Calculated properties

r²SCAN with HSE06 band edges predicts that the point defect Cl_{O} in rhombohedral Ba3O8V2 (space group R-3m, no. 166) (site 6c at 0 0 0.33, in the growth that favours it most) (remark: further charges may be stable) has a formation energy in the 0 charge state with the Fermi level at the valence band maximum of 2.35 eV. r²SCAN gives the tetragonal Ga2MgSc2(1 1 0) surface (space group P4/mbm, no. 127) (half a layer of Mg termination above Sc) a surface formation energy of 1.48 J/m2. r²SCAN gives P 2p core electrons in grattarolaite (Fe3O7P) (reference: CoP, in space group 62) a VBM-referenced binding energy (BE) of 131.20 eV, a core-level shift of 1.70 eV, an initial-state component of the XPS chemical shift of -0.45 eV and a relaxation contribution to the binding energy shift of 2.15 eV. r²SCAN gives tetragonal CaGeLa2N (space group P4/mmm, no. 123) a maximum ρλ over the transport axes of 24.8 ×10⁻¹⁶ Ω m². r²SCAN predicts that monoclinic AgAlGa (space group C2/m, no. 12) has an imaginary part of the dielectric constant due to interband transitions at 3 eV of 14 and an imaginary part of the dielectric constant due to interband transitions at 5 eV of 2.8. a dielectric-dependent hybrid + spin-orbit coupling predicts that the LaLuO3–PbZrO3 heterointerface, coherently strained to (001)-oriented PbZrO3 has a valence band offset (LaLuO3 relative to PbZrO3) of -0.395 eV, a calculated energy gap of LaLuO3 of 6.609 eV and a calculated energy gap of PbZrO3 of 3.495 eV. PBEsol+DMFT at 600 K with a fixed double counting predicts that rhombohedral Fe9Nb2Y (space group R-3m, no. 166) has a magnetic-ion PDOS normalized to the total DOS at the poorer DMFT gap edge (0 when the gap is absent or determined by a wide band) of 0.00 % and an average long-lived magnetic moment of the Fe atoms from DMFT of 1.17 Bohr magnetons. r²SCAN gives rhombohedral Au6Mg8Sc (space group R-3, no. 148) a N(E_F) with SOC of 0.40 per eV per atom. r²SCAN+rVV10 predicts that monoclinic TaAs2(20-1)/cubic SrF2(111), coincidence cell 2 has a minimum distance across the interface d_min of 2.13 Å and a dipole-induced potential shift at the interface of 1.28 eV. r²SCAN gives cubic Hf2IrPd (space group Fm-3m, no. 225) an average Bader volume of Hf of 13.2 Å^3, an average Bader volume of Ir of 24.9 Å^3 and an average Bader volume of Pd of 19.6 Å^3. r²SCAN gives tetragonal Fe3GeN (space group P-4m2, no. 115) an average Bader volume of Fe of 10.5 Å^3, an average Bader volume of Ge of 16.8 Å^3 and an average Bader volume of N of 9.0 Å^3. HSE06 gives orthorhombic B2O4Sr (space group Pbcn, no. 60) a calculated bandgap of 6.94 eV.